crystal; symmetry; theory; ΔE_coh (AFQMC − DFT) [eV/atom]
Ag₂CaSe₂; P3̄m1, trigonal; AFQMC on cohesion (against r2SCAN); -0.08